- AgMgSe2 (P4/mmm): r2SCAN imaginary dielectric function ε2 (interband only) at 3 eV 0.23, imaginary dielectric function ε2 (interband only) at 5 eV 8.3
- Y2RhZn3 (Cm): r2SCAN imaginary dielectric function ε2 (interband only) at 0.5 eV 102, imaginary dielectric function ε2 (interband only) at 0.75 eV 61, imaginary dielectric function ε2 (interband only) at 1 eV 46, imaginary dielectric function ε2 (interband only) at 1.25 eV 30, imaginary dielectric function ε2 (interband only) at 1.5 eV 26, imaginary dielectric function ε2 (interband only) at 2 eV 16